DFT results

Calculations on MgCr3VTe8 in R3m with r²SCAN yield a density of 5.734 g/cm3, an average nearest-neighbor distance of 2.702 angstrom, a lattice parameter a of 8.101 angstrom, a c-axis lattice parameter of 19.14 angstrom and a first-shell ⟨d⟩ at the Te site of 2.748 angstrom.
With r²SCAN, we obtain for TiTa3W9Ru2 in I4mm a density of 16.98 g/cm3, a ΔE vs. competing phases of 12 meV/atom, a cohesive energy Ec of 7.74 eV/atom and a DOS at the Fermi level of 0.42 per eV per atom.
With r2SCAN+rVV10, we obtain for PtMoTe4 in P-3m1, no. 164 a density of 8.381 g/cm3, an average nearest-neighbor distance of 2.740 angstrom, a lattice parameter a of 3.998 angstrom, a c-axis lattice parameter of 11.47 angstrom and an average distance from the Mo site to its 6 nearest neighbors of 2.794 angstrom.
Calculations on NiGd3La3Sr4Ba3Te12 in P1, no. 1 with r²SCAN yield a density of 5.68 g/cm3, a ΔE vs. competing phases of 66 meV/atom, a cohesive energy Ec of 4.40 eV/atom and a DOS at the Fermi level of 0.25 per eV per atom.